First-principles data

Crystal  Symmetry  Functional  Remark  Result
CuScCl2Br2  Cm  PET-MAD-S 1.6+D3(BJ) (machine-learned potential)  -  unit-cell volume (Z = 2) 289.6 Å³
NbPd2Zn  I4/mmm  DFT-r2SCAN  -  unit cell volume (8 atoms) 120.9 Å³; volume per atom 15.12 Å³
TaCo2Ni  P4/mmm  DFT-r2SCAN  -  cell volume V 47.35 Å³; number of formula units Z 1
ScLuO3  P-6m2  SevenNet-l3i5 (machine-learned potential)  -  unit cell volume 80.38 Å³; number of atoms in the cell 5
KNiGaF6  P312  PET-OMat-S (machine-learned potential)  -  unit cell volume (9 atoms) 140.3 Å³
HfTiNbN3  I4mm  DFT-PBEsol  doubtful: it relaxed to a cell whose proportions differ from the given one's by over 8%  unit-cell volume (12 atoms) 126.2 Å³
MgSnO2  P-6m2  DFT-PBEsol  -  unit-cell volume 61.55 Å³; number of formula units Z 1
PdBi  P6_3/mmc  PET-OMat-S (machine-learned potential)  -  unit cell volume (4 atoms) 93.09 Å³